{"compound": "KOs2O6", "space_group": "P-1, triclinic", "method": "r²SCAN", "elastic tensor component C44 [GPa]": 57.1, "elastic tensor component C55 [GPa]": 51.6, "elastic tensor component C66 [GPa]": 75.8, "elastic tensor component C14 [GPa]": -9.6, "elastic tensor component C15 [GPa]": -23.2, "elastic tensor component C16 [GPa]": 19.5}